Computed values

r2SCAN run on monoclinic Y(SeO3)F [P2_1/c] finished: main component Vzz of the EFG tensor at Y = -3.96 ×10²¹ V/m², EFG asymmetry parameter η at the Y site = 0.83, main component Vzz of the EFG tensor at Se = -36.3 ×10²¹ V/m², EFG asymmetry parameter η at the Se site = 0.19, main component Vzz of the EFG tensor at F = 3.47 ×10²¹ V/m², EFG asymmetry parameter η at the F site = 0.54
r2SCAN run on monoclinic SrRuO4F [C2/m] finished: main component Vzz of the EFG tensor at Sr = -4.62 ×10²¹ V/m², EFG asymmetry parameter η at the Sr site = 0.10, magnitude of the Sr quadrupole coupling constant = 34.0 MHz, highest NQR transition frequency for Sr = 5.67 MHz, main component Vzz of the EFG tensor at Ru = 11.5 ×10²¹ V/m², EFG asymmetry parameter η at the Ru site = 0.21
r2SCAN+U run on monoclinic AgMnO2 [C2/m] finished: main component Vzz of the EFG tensor at Ag = -18.0 ×10²¹ V/m², EFG asymmetry parameter η at the Ag site = 0.01, main component Vzz of the EFG tensor at Mn = 2.68 ×10²¹ V/m², EFG asymmetry parameter η at the Mn site = 0.26, magnitude of the Mn quadrupole coupling constant = 21.4 MHz, highest NQR transition frequency for Mn = 6.34 MHz
r2SCAN run on monoclinic MgAgGa2 [C2/c] finished: main component Vzz of the EFG tensor at Mg = -0.55 ×10²¹ V/m², EFG asymmetry parameter η at the Mg site = 0.12, magnitude of the Mg quadrupole coupling constant = 2.66 MHz, highest NQR transition frequency for Mg = 0.796 MHz, main component Vzz of the EFG tensor at Ag = -7.07 ×10²¹ V/m², EFG asymmetry parameter η at the Ag site = 0.85